First-principles data

## Zn2InGaAl2O8 (C2/m)
DFT-PBEsol results
cell volume V: 294.4 Å³
number of formula units Z: 2
volume per atom: 10.51 Å³

## Ba3Hf2GeO9 (P-3m1)
r2SCANh results
volume of the conventional unit cell (15 atoms): 202.2 Å³

## Zr3Pd5AuAl3 (Imm2)
DFT-PBEsol results
unit cell volume: 396.6 Å³
number of atoms in the cell: 24

## Cd6SSe5 (R3)
optB88-vdW results
unit cell volume (hexagonal axes): 1045 Å³
number of atoms in the cell: 36
volume per atom: 29.02 Å³